Computed values

formula  symmetry  method  unit cell volume (Z = 2) [Å³]
AsCl5La2Na2  I4/mmm, no. 139  PET-OMat-S+D3(BJ) (machine-learned potential)  619.8